Simulation summary

chalcopyrite LiGaTe2 [I-42d], on the r2SCAN+rVV10 structure by G0W0 from PBE => theoretical minimum direct energy gap 2.78 eV; vs experiment: band gap = 2.41 eV (chalcopyrite, single crystal, 298 K)